[HSE06 hybrid DFT] Pb2(BO3)Br (space group P321): magnetic moment = 0.00 μB per formula unit
[r2SCAN+rVV10] monoclinic Ba8N2Pd (space group C2/m): net moment = 0.42 μB/formula unit
[RPBE] magnetite (ferrosoferric oxide): total spin moment = 4.00 μB per formula unit
[r2SCAN meta-GGA] LaCoHf2N4 (space group Cmcm) (remark: the magnetic order is undecided): net moment = 2.02 μB/formula unit
[r2SCAN+rVV10] monoclinic Cr4O8Pb2Rb5 (space group Cm) (remark: the magnetic order is undecided): total spin moment = 8.00 μB/formula unit
[HSE06 hybrid DFT] CaTi2O5 (space group Pnma): net magnetic moment per formula unit = 0.00 μB
[r2SCAN meta-GGA] trigonal Co2O7Si2 (space group P-31m): net magnetic moment = 0.00 μB per formula unit
[r2SCAN meta-GGA] orthorhombic AgInMg2Se4 (space group Pmn2_1): total spin moment = 0.00 μB/formula unit
[r2SCAN+rVV10] cubic Bi2MgTe4 (space group Fd-3m): net moment = 0.00 μB/formula unit
[r2SCAN meta-GGA] TmNi4In2 (space group I4/mmm) (remark: 4f moments left out): total magnetic moment = 0.00 μB/formula unit
[r2SCAN meta-GGA] Zr5TiO2 (space group Pmmm): net moment per formula unit = 0.00 μB
[r2SCAN meta-GGA] HfBr (space group R-3m): magnetic moment = 0.00 μB per formula unit
[GGA-PBEsol] tetragonal Co3Ni (space group P4/nmm): total magnetic moment per formula unit = 5.46 μB
[r2SCAN meta-GGA] monoclinic B2IrPt3 (space group Pm): magnetic moment = 0.00 μB/formula unit
[HSE06 hybrid DFT] hexagonal GaLiMn4Se6 (space group P6_3): total magnetic moment = 0.00 μB/formula unit
[r2SCAN+rVV10] orthorhombic Cu4RbS2Se (space group Cmcm): magnetic moment = 0.00 μB/formula unit